Computed values

Crystal & Space group & Case & Functional & Principal EFG component V$_{zz}$ at Nb [10²¹ V/m²] & Nb quadrupolar asymmetry parameter η$_Q$ & Quadrupole coupling of ⁹³Nb [MHz] & Maximum niobium-93 nuclear quadrupole resonance (NQR) line frequency [MHz] \\
\hline
hexagonal NbTi$_8$ & P6/mmm & element: Nb & PBEsol & 0.13 & 0.00 & 0.99 & 0.17 \\